tetragonal zirconium silicate in I4_1/amd / r2SCAN meta-GGA / electron self-trapping energy: 0.57 eV / depth of the level of an electron self-trapped on Zr: 1.35 eV
rhombohedral NaSrBr3 in R-3 / r2SCAN meta-GGA (remark: no self-trapped carrier was found) / electron self-trapping energy: 0.00 eV / self-trapping energy of an electron on a metal or metalloid: 0.00 eV